LaMgB12 in P4/mmm by r²SCAN => lanthanum electric field gradient (V_zz) 0.89 ×10²¹ V/m², EFG asymmetry parameter η at the La site 0.00, size of the La NMR quadrupolar coupling C_Q 4.43 MHz, La NQR frequency ν_NQR (highest line) 0.949 MHz, magnesium electric field gradient (V_zz) 0.01 ×10²¹ V/m²